Simulation summary

At the HSE06 level, Mg2Y6Ga3Si (I4mm) (-0.8% biaxial strain in the (001) plane) shows a DOS near EF (about ±0.4 eV) of 0.479 states/eV per atom, a strain energy of 0.953 meV atom⁻¹ and an avg. in-plane stress (+ = tension) of -0.691 GPa.
At the r2SCAN level, a substitutional Mg impurity at the In site (site 1 of 2) in In3 Sc12 Sn1 (P4/mmm, No. 123) (1/6 substitution) shows a DOS near EF (about ±0.4 eV) of 1.443 states/eV per atom.
At the r2SCAN+rVV10 level, a neutral Cu vacancy in Cu1 Ni3 Sb1 Sn2 (Cm, No. 8) (simulation box of 35 atoms) shows a DOS near EF (about ±0.4 eV) of 0.447 states/eV per atom.
At the HSE06 level, a neutral Ca vacancy in Ca1 La2 Zn1 (Immm, No. 71) (simulation box of 36 atoms) shows a DOS near EF (about ±0.4 eV) of 0.781 states/eV per atom.